DFT results

Compound, Space group, System, Theory, Remark, Substitution energy [eV]
Ti5Sn3, P63/mcm, "Sc substituting for Ti (15-fold site), 1 in 20", PET-OMat-S (machine-learned potential), -, -0.5
rhombohedral AlLaNiPt, "R3m, no. 160", "Ga(Al), 1 in 8", PBEsol, -, 0.2
CuAu-type CuInS2, -, "Pt(Cu), 1 in 8", r2SCAN+rVV10, -, 1.5
Ca3Pt4Si2, C2/m, "Ga substituting for Si, 1 in 6", r2SCAN+rVV10, -, 0.3
Hf2Ge, I4/mcm, "Si substituting for Ge, 1 in 8", MS0, doubtful: it includes the strain energy of another functional's geometry, 0.1
ScHfIrRh, F-43m, "Ru substituting for Rh, 1 in 8", PBEsol, -, 0.4
tetragonal AgCu5P, "P4/mmm, no. 123", "O(P), 1 in 4", HSE06, -, 0.6
tetragonal Ca2Cu4Ge3Zn, "P-4m2, no. 115", "Ga(Zn), 1 in 4", r²SCAN, -, -0.3
orthorhombic F2KO2P, "Pnma, no. 62", "As(P), 1 in 4", SevenNet-0 (machine-learned potential), -, 3.9
GaVO4, Cmcm, "Nb substituting for V, 1 in 6", r2SCAN-L, doubtful: it includes the strain energy of another functional's geometry, -0.5
tetragonal Al2CuNiPt2Ti2, "P-4m2, no. 115", "Mn(Cu), 1 in 4", PET-OMat-S (machine-learned potential), -, -0.1
KLi6BiO6, R-3m, "Sb substituting for Bi, 1 in 4", LDA, doubtful: it includes the strain energy of another functional's geometry, -2.4
orthorhombic SeTe2Zn3, "Pmm2, no. 25", "As(Te) (site 2 of 3), 1 in 8", SevenNet-0 (machine-learned potential), -, 0.8
orthorhombic Ag2MgSe4Te, "Imma, no. 74", "Li(Mg), 1 in 4", r²SCAN, -, 0.9
ZnAl2O4 spinel, Fd-3m, "Ni substituting for Al, 1 in 16", r2SCAN+rVV10, -, 6.0
tetragonal B2MnRh5Sc2, "P4/mbm, no. 127", "Co(Mn), 1 in 4", r²SCAN, not the ground state, 0.9
hexagonal AlTi3, "P63/mmc, no. 194", "Pb(Ti), 1 in 18", MACE-MPA-0 (machine-learned potential), -, 1.0
HfPt2Ni, P4/mmm, "Fe substituting for Hf, 1 in 8", r2SCAN+rVV10, -, 2.7
pyrochlore La2O7Sn2, -, "Cu(Sn), 1 in 8", BEEF-vdW, doubtful: it includes the strain energy of another functional's geometry, 5.8
Hf2TiPt2Ni2As4, Pm, "Co substituting for Ni (9-fold site), 1 in 6", PBEsol, -, 0.0
orthorhombic Ga3PtZr4, "Pmm2, no. 25", "Au(Pt), 1 in 4", optB86b-vdW, doubtful: it includes the strain energy of another functional's geometry, 1.1
tetragonal Au4In2SbSn, "I4/mmm, no. 139", "Ga(Sn), 1 in 4", SOGGA, doubtful: it includes the strain energy of another functional's geometry, 0.1
SrAuIn2Ge, I4mm, "Y substituting for Sr, 1 in 5", LDA, doubtful: it includes the strain energy of another functional's geometry, 0.9
CdZn4Se2Te3, Cm, "P substituting for Te (next to 3 Cd and 1 Zn), 1 in 9", SOGGA, doubtful: it includes the strain energy of another functional's geometry, 0.9
In2SnTe, I-42d, "Zn substituting for In, 1 in 16", mBEEF, doubtful: it includes the strain energy of another functional's geometry, 0.6
orthorhombic Te, "P212121, no. 19", "Sb(Te) (site 2 of 4), 1 in 32", r2SCAN+D3(BJ), -, 0.5
tetragonal FeNi2Pt, "P4/mmm, no. 123", "Pd(Ni), 1 in 16", PET-OMat-S (machine-learned potential), -, 0.2
tetragonal AuNiPd2, "P4/mmm, no. 123", "Hg(Au), 1 in 8", r²SCAN, doubtful: it includes the strain energy of another functional's geometry, 0.0
monoclinic C6NbTi5, "P2/m, no. 10", "N(C) (site 2 of 4), 1 in 24", MACE-MPA-0 (machine-learned potential), -, -1.9
tetragonal MgSc5Zn4, "P4/mmm, no. 123", "Ta(Sc) (site 3 of 3), 1 in 20", r²SCAN, -, 1.5
tetragonal Pt9SbY2, "P4/mmm, no. 123", "Ti(Y), 1 in 4", TM, doubtful: it includes the strain energy of another functional's geometry, 0.5
hexagonal Hf3N4Sr, "P63/mmc, no. 194", "O(N) (6-fold site), 1 in 24", PBEsol, -, -1.3